Computed values

compound, symmetry, functional, d ln μ/d ln V of the magnetic moment μ, bulk modulus of elasticity [GPa]
Cr5P4, I4/m, r²SCAN, 1.59, 64.4